Calculated properties

We ran DFT-HSE06 on tetragonal BaPtSi3 (I4mm) and found that its unit cell volume is 194.5 Å³, its number of atoms in the cell is 10 and its volume per atom is 19.45 Å³.

When rhombohedral ZnCN2 (R-3m) is calculated with DFT (LDA), the unit cell volume (hexagonal axes, 12 atoms) is 121.6 Å³.

When Mg3ZnS4 (P3m1) is calculated with DFT (LDA), the unit cell volume is 167.7 Å³ and the number of atoms in the cell is 8.

We ran DFT-r2SCAN on hexagonal ZrPdAs (P-62m) and found that its unit cell volume (9 atoms) is 155.5 Å³.

When rhombohedral BaAu2Sn (R-3m) is calculated with MACE-MPA-0 (machine-learned potential), the unit cell volume (hexagonal axes) is 348.1 Å³ and the number of formula units Z is 3.

We ran WC on tetragonal Mg4GeS5 (I4) and found that its unit cell volume (20 atoms) is 366.6 Å³ and its volume per atom is 18.33 Å³.

We ran r²SCAN+rVV10 on cubic W (Im-3m) and found that its unit cell volume is 31.32 Å³, its number of atoms in the cell is 2 and its volume per atom is 15.66 Å³.

When LaYCuZn (F-43m) is calculated with DFT-PBEsol, the unit cell volume is 363.7 Å³ and the number of atoms in the cell is 16.

We ran optB88-vdW on orthorhombic Pb2SeTe (Pmm2) and found that its unit cell volume is 131.2 Å³ and its number of formula units Z is 1.

When CsAgBTe2 (C222) is calculated with r²SCAN+rVV10, the unit cell volume (20 atoms) is 646.6 Å³.

We ran DFT-r2SCAN on monoclinic SmCuS2 (P2_1/c) and found that its unit cell volume (16 atoms) is 309.4 Å³.

When tetragonal FePd2Au (P4/mmm) is calculated with DFT-r2SCAN, the unit cell volume (4 atoms) is 60.44 Å³ and the volume per atom is 15.11 Å³.

When orthorhombic ScNi2Pt3 (Cmmm) is calculated with DFT-r2SCAN, the unit cell volume (12 atoms) is 185.0 Å³.

We ran DFT (LDA) on orthorhombic Fe5Ni3 (Cmmm) (remark: doubtful) and found that its unit cell volume is 161.6 Å³ and its number of atoms in the cell is 16.

We ran DFT-PBEsol on T′-phase La2CuO4 and found that its unit cell volume (14 atoms) is 196.1 Å³.

We ran SevenNet-l3i5 (machine-learned potential) on tetragonal Pb2ZrSnO6 (P4/mmm) and found that its unit cell volume is 144.6 Å³ and its number of atoms in the cell is 10.